With r2SCAN, we obtain for monoclinic Ag2Cs2F13 [C2, no. 5] a total spin moment per formula unit of 1.00 μB.
Calculations on hexagonal AuK4BO3 [P-6m2, no. 187] with r²SCAN+rVV10 yield a total spin moment per formula unit of 0.00 μB.
With r2SCAN, we obtain for monoclinic LuLiO2 [Cm, no. 8] a total spin moment per formula unit of 0.00 μB.
Calculations on orthorhombic FeMnSeTe [Pmm2, no. 25] with rev-vdW-DF2 (remark: another spin order may be lower) yield a total spin moment per formula unit of 3.64 μB.